Simulation summary

RbGd2F7 [Cmmm] was studied in r2SCAN, where its shear modulus G equals 18.8 GPa, its modulus of elasticity equals 50.6 GPa, its Poisson's ratio σ equals 0.35, its ρ equals 4.88 g/cc, its bulk modulus B equals 53.5 GPa and its universal elastic anisotropy index equals 8.7.
Within r2SCAN, CuPtF6 [P-1] is found to have a shear modulus G of 20.2 GPa, a modulus of elasticity of 52.9 GPa, a Poisson's ratio σ of 0.31, a ρ of 6.40 g/cc, a bulk modulus B of 42.3 GPa and a universal elastic anisotropy index of 4.0.
SnBi3As6 [R3m] was studied in r2SCAN+rVV10, where its shear modulus G equals 18 GPa and its modulus of elasticity equals 47 GPa.
Within r2SCAN, Ca2Ru2Al [Immm] is found to have a shear modulus G of 38.0 GPa, a modulus of elasticity of 99.4 GPa, a Poisson's ratio σ of 0.31, a ρ of 4.92 g/cc, a bulk modulus B of 79.7 GPa and a universal elastic anisotropy index of 0.47.
Within r2SCAN, CdZnO2 [P3m1] is found to have a shear modulus G of 25.1 GPa, a modulus of elasticity of 70.3 GPa, a Poisson's ratio σ of 0.40, a ρ of 6.26 g/cc, a bulk modulus B of 118 GPa and a universal elastic anisotropy index of 0.56.
Within r2SCAN, La2Zn2Si [C2/m] is found to have a shear modulus G of 32.2 GPa, a modulus of elasticity of 79.6 GPa, a Poisson's ratio σ of 0.24, a ρ of 5.91 g/cc, a bulk modulus B of 46.7 GPa and a universal elastic anisotropy index of 0.61.
Within r2SCAN+rVV10, Rb2TeSe2 [Cmc21] is found to have a shear modulus G of 11.6 GPa, a modulus of elasticity of 28.7 GPa, a Poisson's ratio σ of 0.24, a ρ of 4.40 g/cc, a bulk modulus B of 18.4 GPa and a universal elastic anisotropy index of 0.16.
BaAuGa3 [I4mm] was studied in r2SCAN, where its shear modulus G equals 31.7 GPa, its modulus of elasticity equals 81.3 GPa, its Poisson's ratio σ equals 0.28, its ρ equals 7.98 g/cc, its bulk modulus B equals 62.2 GPa and its universal elastic anisotropy index equals 0.31.
Mo4Al [I4/m] was studied in r2SCAN, where its shear modulus G equals 114 GPa, its modulus of elasticity equals 294 GPa, its Poisson's ratio σ equals 0.29, its ρ equals 8.85 g/cc, its bulk modulus B equals 233 GPa and its universal elastic anisotropy index equals 0.05.
Ca2CoRhN2 [Pmmm] was studied in r2SCAN, where its shear modulus G equals 54.9 GPa, its modulus of elasticity equals 141 GPa, its Poisson's ratio σ equals 0.29, its ρ equals 4.81 g/cc, its bulk modulus B equals 99.0 GPa and its universal elastic anisotropy index equals 1.9.
Within r2SCAN, MgNbRuAl [F-43m] is found to have a shear modulus G of 74.7 GPa, a modulus of elasticity of 195 GPa, a Poisson's ratio σ of 0.30, a ρ of 6.58 g/cc, a bulk modulus B of 164 GPa and a universal elastic anisotropy index of 1.1.
Within r2SCAN+U, Zn3Fe2(SeO3)6 [P2_1/c] is found to have a shear modulus G of 27.0 GPa, a modulus of elasticity of 69.5 GPa, a Poisson's ratio σ of 0.28, a ρ of 4.44 g/cc, a bulk modulus B of 51.8 GPa and a universal elastic anisotropy index of 0.65. In the lab, Zn3Fe2(SeO3)6 (monoclinic) shows a density of 4.46 g/cm³ (calculated from X-ray cell).
SmRh6Ge4 [P-6m2] was studied in r2SCAN, where its shear modulus G equals 83.9 GPa, its modulus of elasticity equals 220 GPa, its Poisson's ratio σ equals 0.31, its ρ equals 10.3 g/cc, its bulk modulus B equals 196 GPa and its universal elastic anisotropy index equals 0.13.
Within r2SCAN, Y7HfN8 [Fm-3m] is found to have a shear modulus G of 138 GPa and a modulus of elasticity of 332 GPa.
BaV(SO4)2 [R-3] was studied in r2SCAN+U, where its shear modulus G equals 35.8 GPa, its modulus of elasticity equals 89.5 GPa, its Poisson's ratio σ equals 0.25, its ρ equals 4.06 g/cc, its bulk modulus B equals 57.6 GPa and its universal elastic anisotropy index equals 1.4.
Within r2SCAN, TaPt2Zn [P4/mmm] is found to have a shear modulus G of 97.6 GPa, a modulus of elasticity of 255 GPa, a Poisson's ratio σ of 0.31, a ρ of 17.4 g/cc, a bulk modulus B of 220 GPa and a universal elastic anisotropy index of 0.49.
Within r2SCAN, Mn6FeCo [P4/mmm] is found to have a shear modulus G of 78 GPa and a modulus of elasticity of 191 GPa.
Within r2SCAN, NaInTe [Pnma] is found to have a shear modulus G of 10 GPa and a modulus of elasticity of 25 GPa.
Within r2SCAN, Co5Al6 [P-3m1] is found to have a shear modulus G of 107 GPa and a modulus of elasticity of 261 GPa.
Within PBEsol, ScTi4N4 [C2/m] is found to have a shear modulus G of 147 GPa and a modulus of elasticity of 362 GPa.
MgZr2TiC [P4/mmm] was studied in r2SCAN, where its shear modulus G equals 89.0 GPa, its modulus of elasticity equals 216 GPa, its Poisson's ratio σ equals 0.21, its ρ equals 4.91 g/cc, its bulk modulus B equals 126 GPa and its universal elastic anisotropy index equals 0.14.
Li2MnSnSe4 [I-4] was studied in r2SCAN, where its shear modulus G equals 14 GPa and its modulus of elasticity equals 36 GPa.
Ca2Cu7Al3 [P2/m] was studied in r2SCAN, where its shear modulus G equals 47.4 GPa, its modulus of elasticity equals 122 GPa, its Poisson's ratio σ equals 0.29, its ρ equals 5.34 g/cc, its bulk modulus B equals 94.8 GPa and its universal elastic anisotropy index equals 0.15.
Within PBEsol, YZrNi2 [Amm2] is found to have a shear modulus G of 30 GPa and a modulus of elasticity of 83 GPa.